DFT results

## AlGaAs2 (aluminum gallium arsenide) in P4/mmm
PET-OMat-S (machine-learned potential) results
cell volume: 76.32 Å³
number of formula units Z: 1

## ZrTiO4 in Pmn21
PBE results
unit cell volume (12 atoms): 142.5 Å³